formula  functional  remark  computed gate dielectric bandgap [eV]
amorphous P<sub>0.9</sub>B<sub>0.1</sub>O<sub>2.4</sub>/Ge insulator-semiconductor interface  dielectric-dependent PBE0  a learned potential made the glass; this method failed its lab check  9.626
amorphous Mg0.9Ga0.1O1.05 on GaN  dielectric-dependent PBE0  a learned potential made the glass  5.497